When cementite-type tricobalt carbide is calculated with PET-OMat-S (machine-learned potential), the unit cell volume (Z = 4) is 145.8 Å³ and the volume per atom is 9.114 Å³.
We ran MACE-MPA-0 (machine-learned potential) on AsBaRu (P4/nmm) and found that its unit cell volume (Z = 2) is 173.4 Å³.
When Mo3In (Cmmm) is calculated with PBEsol, the unit cell volume (Z = 2) is 132.4 Å³ and the volume per atom is 16.56 Å³.
When ZrGa3Al2 (Cmmm) is calculated with r2SCAN, the unit cell volume is 203.0 Å³ and the number of formula units Z is 2.
We ran MACE-MPA-0 (machine-learned potential) on GeO12Si3Zn4 (Cm) and found that its unit cell volume is 578.0 Å³ and its number of atoms in the cell is 40.
We ran r2SCAN on Ba3FeNb2O9 (P-3m1) and found that its unit cell volume (15 atoms) is 205.3 Å³.
We ran HSE06 on BaGaPd2 (Pmmn) and found that its unit cell volume is 190.7 Å³, its number of atoms in the cell is 8 and its volume per atom is 23.83 Å³.
When Ir2PrZn4 (P42/mnm) is calculated with r2SCAN, the unit cell volume (Z = 2) is 239.0 Å³.
We ran r2SCAN+D3(BJ)-ATM on ZrNbCGa (P-3m1) and found that its unit cell volume is 124.4 Å³, its number of formula units Z is 2 and its volume per atom is 15.55 Å³.
When InBiSe2 (R3m) is calculated with PET-OMAD-S (machine-learned potential), the unit cell volume (hexagonal axes, 12 atoms) is 335.0 Å³ and the volume per atom is 27.92 Å³.
We ran HSE06 on strontium peroxide (C2/c) and found that its unit cell volume (Z = 4) is 181.7 Å³.
We ran MACE-MPA-0 (machine-learned potential) on AlN2Sc (P3m1) and found that its unit cell volume (4 atoms) is 49.73 Å³.
We ran r2SCAN on Bi4GeSe3 (P2/c) and found that its unit cell volume is 446.3 Å³ and its number of atoms in the cell is 16.
When NaCl-type barium telluride is calculated with PET-MAD-S 1.6+D3(BJ) (machine-learned potential), the unit cell volume is 342.7 Å³, the number of atoms in the cell is 8 and the volume per atom is 42.83 Å³.
We ran PBEsol on Zn2HfSnO6 (R3) and found that its unit cell volume (hexagonal axes, Z = 3) is 342.7 Å³.
When Al4As3P (Pmm2) is calculated with PBE, the unit cell volume is 182.7 Å³, the number of atoms in the cell is 8 and the volume per atom is 22.84 Å³.
When α-lithium orthoborate is calculated with PBE+D3, the unit cell volume is 237.7 Å³ and the number of formula units Z is 4.
We ran PBEsol on SSeTe2Zn4 (I-4) and found that its unit cell volume is 386.5 Å³ and its number of atoms in the cell is 16.
When CdHg3Se3Te (Cm) is calculated with PET-OMat-S (machine-learned potential), the unit cell volume (16 atoms) is 513.6 Å³.
We ran HSE06 on Ag2GeS2 (C2/m) and found that its unit cell volume is 467.6 Å³ and its number of atoms in the cell is 20.
When GeHf2O6 (P-1) is calculated with r2SCAN, the unit cell volume is 383.0 Å³, the number of atoms in the cell is 36 and the volume per atom is 10.64 Å³.
When Ta2W3Mo4 (P-3m1) is calculated with HSE06, the unit cell volume (Z = 1) is 144.1 Å³ and the volume per atom is 16.01 Å³.
When BaBiLi (P-6m2) is calculated with PW91, the unit cell volume is 101.6 Å³ and the number of atoms in the cell is 3.
When Ta (Pm-3n) is calculated with PBEsol, the unit cell volume is 144.9 Å³, the number of atoms in the cell is 8 and the volume per atom is 18.11 Å³.
When defect chalcopyrite mercury indium selenide is calculated with r2SCAN, the unit cell volume is 412.3 Å³, the number of atoms in the cell is 14 and the volume per atom is 29.45 Å³.
When Bi2GeSe2Te2 (I-4m2) is calculated with PBE, the unit cell volume (14 atoms) is 443.7 Å³.
We ran r2SCAN on LaPd4Pt2Sb (P-4m2) and found that its unit cell volume (8 atoms) is 140.2 Å³.
We ran r2SCAN on Be2Se5Zn3 (R3m) and found that its unit cell volume (hexagonal axes) is 616.0 Å³ and its number of formula units Z is 3.
We ran r2SCAN on Ga2GdIr2 (I4/mmm) and found that its unit cell volume is 178.9 Å³, its number of formula units Z is 2 and its volume per atom is 17.89 Å³.
We ran PET-OMat-S (machine-learned potential) on Br2ClHRb4 (P2/m) and found that its unit cell volume is 307.4 Å³ and its number of atoms in the cell is 8.
We ran r2SCAN on GeSbY2 (Cmcm) and found that its unit cell volume is 423.0 Å³ and its number of formula units Z is 4.
When spinel hafnium(IV) nitride is calculated with SevenNet-l3i5+D3(BJ) (machine-learned potential), the unit cell volume (Z = 8) is 732.3 Å³.